Formula	Symmetry	Case	Method	Remark	Result	lab value
AgNi₄Sn	F-43m	-	GGA-PBEsol	-	calculated E_gap 0.00 eV	-
α-Al2O3	R-3c	Hf on Al's site next to interstitial H	HSE06 hybrid DFT	-	pairing energy (E_F at the VBM, > 0 is attractive) -0.26 eV; pairing energy (E_F at midgap, > 0 is attractive) -0.26 eV; pairing energy (neutral defects, > 0 is attractive) 4.01 eV	-
Tm(SeO₃)F	P2₁/c	-	r2SCAN meta-GGA	-	B/G 1.50; longitudinal wave speed c_L 4.62 km/s; transverse elastic wave velocity v_t 2.74 km/s; mean acoustic wave velocity 3.04 km/s; θ_D 385 K; κ_ph,min 1.0 W/mK	-
Rb₂B₁₂H₁₂	Fm-3	-	r2SCAN meta-GGA	-	hydrogen electric field gradient (EFG) asymmetry parameter 0.05; absolute value of the nuclear quadrupole coupling constant of hydrogen 0.136 MHz; highest nuclear quadrupole resonance frequency of hydrogen 0.104 MHz	-
C₁₄H₁₀ClN₃Pt	C2/c	-	r2SCAN with spin–orbit coupling	-	energy separation of the spin-split valence bands 0.00 meV; VB spin-splitting coefficient α 0.00 eV Å; conduction band spin-splitting energy 0.00 meV; SOC-induced spin-splitting parameter α (conduction band) 0.00 eV Å	-
Ag₂GeSeS₂	Cmc2₁	-	HSE06+D3	-	calculated minimum direct band gap 1.59 eV; calculated band gap including spin-orbit coupling 1.58 eV; ρ_calc 5.27 g/cm³; energy relative to the most stable decomposition products 20 meV atom⁻¹	-
alpha-Si₃N₄	P31c	-	r2SCAN meta-GGA	-	Δa/a (%) per 1% ΔV/V 0.34; percent expansion of the c axis for 1% volume expansion 0.32	-
Cs3LaCl6	C2/c	-	r2SCAN with spin–orbit coupling	-	bandgap (r2SCAN, SOC included) 5.09 eV	-
LuTaN₂O	P2₁/c	-	HSE06 hybrid DFT	-	calculated minimum direct energy gap 3.450 eV	-
BaSrZnAs2	Cmc21	-	r2SCAN with spin–orbit coupling	The undoped crystal's own electrons and holes change the coefficient by 10 μV/K or more up to 10¹⁸ per cm³ at 900 K, and the second set's often at heavier doping and lower temperature too. Those values hang on the gap, and on giving electrons and holes the same relaxation time. r2SCAN usually makes a gap too narrow. HSE06 gives these bands a gap of 1.08 eV	intrinsic electrical conductivity in the a direction divided by the relaxation time at 600 K 0.0023 ×10¹⁸ per Ω m s; intrinsic electrical conductivity in the a direction divided by the relaxation time at 900 K 0.067 ×10¹⁸ per Ω m s; intrinsic electrical conductivity in the b direction divided by the relaxation time at 600 K 0.00059 ×10¹⁸ per Ω m s; intrinsic electrical conductivity in the b direction divided by the relaxation time at 900 K 0.014 ×10¹⁸ per Ω m s; undoped conductivity σ along lattice vector c divided by scattering time τ at 600 K 0.0011 ×10¹⁸ per Ω m s; undoped conductivity σ along lattice vector c divided by scattering time τ at 900 K 0.030 ×10¹⁸ per Ω m s	-
Ca4PrO(BO3)3	Cm	-	BLYP	of the electrons alone, at long wavelengths	refractive index (RI) 1.77; double refraction 0.0399	-
Zr₆NiGa₂	P-62m	pressurized to 6 GPa	HSE12s	-	lowest q = 0 optical phonon frequency ν_opt (minus sign if imaginary) 115.0 cm-1	-
Bi3ScO6	R-3	interstitial Be	r2SCAN, against HSE06's band edges	-	position of the defect's donor level below E_CBM 1.09 eV; depth ΔE of the deepest defect level from the closer of E_c and E_v 1.09 eV	-
ZrSe	P6₃/mmc	-	r2SCAN meta-GGA	-	calculated E_gap 0.00 eV	-
ordered Rb₀.₅Li₀.₅MnI₄	P-3	-	r2SCAN+U+rVV10	-	4p orbital population per Rb atom (occupied states) 6.0; Rb 4p-band center vs. E_F (occupied states) -10.38 eV; 3d orbital population per Mn atom (occupied states) 5.3; Mn 3d-band center vs. E_F (occupied states) -3.76 eV; 5p orbital population per I atom (occupied states) 5.4; I 5p-band center vs. E_F (occupied states) -1.55 eV	-
calcite-type CoCO₃	-	-	r2SCAN+U	-	∂P_a/∂T at constant strain at 300 K 3.4 MPa/K; temperature derivative of thermal pressure in the b direction at 300 K 3.4 MPa/K; ∂P_c/∂T at constant strain at 300 K 4.0 MPa/K	-
FeCoRuAl	F-43m	-	r2SCAN meta-GGA	-	Fe atomic magnetic moment μ(Fe) 3.05 μ_B; Co atomic magnetic moment μ(Co) 1.54 μ_B; Ru atomic magnetic moment μ(Ru) 0.51 μ_B; Al atomic magnetic moment μ(Al) -0.06 μ_B	-
CsSnSe₂S	P-1	-	r2SCAN+rVV10	-	energy above the hull (EAH) 0.0 meV atom⁻¹; cohesive energy 3.39 eV/atom; ρ_calc 4.60 g/cm³; spin-orbit-corrected formation energy per atom -0.847 eV/atom	-
La₂₁Hf₁₅.₈O₆₃.₂ glass	-	-	r2SCAN+rVV10	a learned potential made the glass	volumetric mass density 7.528 g/cm³; Young modulus 99.712 GPa; cation coordination number (mean) 6.585; bond length averaged over all bonds 2.332 Å; energy of formation -3.755 eV/atom	-
Pt₂Cu₅Ni	I4/mmm	ε_biax = -2% in the (100) plane	r2SCAN meta-GGA	-	lowest q = 0 optical phonon frequency ν_opt (minus sign if imaginary) 63.97 cm-1	-
PbSe(100) with a PbS(100) overlayer	-	-	r2SCAN+rVV10 with HSE06 band edges	-	VBO (PbS − PbSe) -0.0253 eV; CBO (PbS − PbSe) 0.107 eV	-
BaO₂	C2/c	-	r2SCAN meta-GGA	-	pressure coefficient of the band gap dE_g/dP 16.1 meV/GPa; calculated band gap volume deformation potential -1.07 eV; bulk modulus 66.6 GPa	BaO2 (I4/mmm): bulk modulus = 105 GPa
Pd₃S₈	R-3	-	r2SCAN meta-GGA	-	bulk modulus 76 GPa	-
AgCuCr2O4	P-6m2	-	r2SCAN+U	-	Weiss constant θ -28 K	-
Zr₆C₅N	C2/m	-	r2SCAN meta-GGA	-	closest Zr–C contact distance 2.34 Å; closest Zr–N contact distance 2.35 Å	-
Cd₂GeP₄	Pnma	-	HSE06 with spin–orbit coupling	-	intrinsic Seebeck coefficient at 600 K -252 μV K⁻¹; intrinsic Seebeck coefficient at 900 K -134 μV K⁻¹	-
Rb₂AgVS₄	Fddd	p-type conduction	HSE06 with spin–orbit coupling	-	Seebeck coefficient (1e+18 cm⁻³ doping, 600 K) 712 μV K⁻¹; Seebeck coefficient (1e+19 cm⁻³ doping, 600 K) 514 μV K⁻¹; Seebeck coefficient (1e+20 cm⁻³ doping, 600 K) 318 μV K⁻¹; Seebeck coefficient (1e+21 cm⁻³ doping, 600 K) 141 μV K⁻¹	-
LiBaSF	P4/nmm	-	r2SCAN meta-GGA	-	EFG tensor eigenvalue V_zz for Li 0.045 ×10²¹ V/m²; lithium electric field gradient (EFG) asymmetry parameter 0.00; absolute value of the nuclear quadrupole coupling constant of lithium 0.043 MHz; highest nuclear quadrupole resonance frequency of lithium 0.022 MHz; EFG tensor eigenvalue V_zz for Ba 1.55 ×10²¹ V/m²; barium electric field gradient (EFG) asymmetry parameter 0.00	-
Ca₃Ga₂	C2/c	-	r2SCAN meta-GGA	-	product of resistivity and electron mean free path along the least favourable axis 29.8 ×10⁻¹⁶ Ω m²	-
WCrAl2	F-43m	-	r2SCAN meta-GGA	-	closest Cr–Al contact distance 2.61 Å; closest W–Al contact distance 2.61 Å	-
Ag2As3	C2/m	-	HSE06 with spin–orbit coupling	-	undoped thermopower S at 600 K with relaxation time inversely proportional to the DOS -573 μV K⁻¹; undoped thermopower S at 900 K with relaxation time inversely proportional to the DOS -395 μV K⁻¹	-
Np(HF₂)F₄	C2/m	-	r2SCAN+rVV10	-	6d orbital population per Np atom (occupied states) 1.2; occupied Np 6d band center relative to the valence band maximum -4.83 eV; 5f orbital population per Np atom (occupied states) 3.5; occupied Np 5f band center relative to the valence band maximum -1.90 eV; 1s orbital population per H atom (occupied states) 0.3; occupied H 1s band center relative to the valence band maximum -8.15 eV	-